orthorhombic SrAuZn [Pnma] / r2SCAN+SOC (remark: doubtful: it includes the strain energy of another functional's geometry) / formation enthalpy: -0.62 eV per atom
rhombohedral TlCeIn<sub>2</sub>Br<sub>6</sub> [R3] / r2SCAN+U shifted to the HSE06 gap / ordinary-ray index of refraction at a wavelength of 589 nm: 1.93 / refractive index n<sub>c</sub> at 589 nm: 1.89
monoclinic Ag<sub>2</sub>TiO<sub>3</sub> [C2/c] / DFT-r2SCAN (remark: has imaginary modes; without LO-TO splitting) / ω<sub>max</sub>(Γ): 724 cm⁻¹
MgTe [F-43m], Li on Mg's site / r2SCAN+rVV10 with HSE06 band edges (remark: further charges may be stable) / emission FWHM at 300 K for electron capture in charge state 0: 0.42 eV
NaGe2N3 [Cmc21] / DFT-HSE06 / K<sub>HSE06</sub>: 156 GPa / shear modulus (HSE06): 89 GPa / elastic modulus E at the HSE06 level: 224 GPa
monoclinic Na<sub>3</sub>H<sub>2</sub>F [C2/c] / DFT-r2SCAN / energy above the hull (EAH): 6 meV per atom / cohesive energy per atom: 2.63 eV per atom / mass per unit volume: 1.90 g/cm^3
tetragonal BaSr<sub>2</sub>AlO<sub>4</sub>F [I4/mcm], hydrogen interstitial, defect formation energy minimized over growth conditions / r2SCAN with HSE06 band edges / defect formation energy at the valence band maximum (q = +1): -1.85 eV / defect formation energy at the valence band maximum (q = -1): 6.29 eV
tetragonal MgCuZnCdSe<sub>4</sub> [I-4] / DFT (LDA) / DOS near E<sub>F</sub> (about ±0.4 eV): 0.578 states/eV per atom
trigonal CsK<sub>2</sub>Cl<sub>3</sub> [P-3m1] / DFT-r2SCAN / cell length a: 4.587 Å / lattice parameter c: 11.43 Å / mass per unit volume: 2.531 g/cm^3 / average nearest-neighbor distance: 3.222 Å
Ba2CaRuO6 [I4/m], neutral O vacancy (site 1 of 2), 30-atom cell / DFT-PBEsol (remark: not the ground state) / average outward relaxation of the first-neighbor shell around the defect: 0.139 Å / largest host-atom relaxation distance: 0.285 Å
La2MnO6 [C2/c], at 600 K / r2SCAN+U / κ<sub>lat</sub>: 1.7 W m⁻¹ K⁻¹ / isotope-pure lattice thermal conductivity (LTC): 1.7 W m⁻¹ K⁻¹ / phonon thermal conductivity for a grain size of 100 nm: 1.5 W m⁻¹ K⁻¹ / phononic thermal diffusivity: 0.63 mm²/s / heat capacity at constant volume (C<sub>v</sub>): 2.70 MJ/(m³ K) / anharmonic phonon linewidth as a percentage of phonon frequency (weighted by heat capacity): 7.5
orthorhombic Al<sub>4</sub>GaN<sub>4</sub>As [Imm2] / PET-MAD-S 1.6 (machine-learned potential) / lowest q = 0 optical phonon frequency ν<sub>opt</sub> (minus sign if imaginary): 104.3 cm⁻¹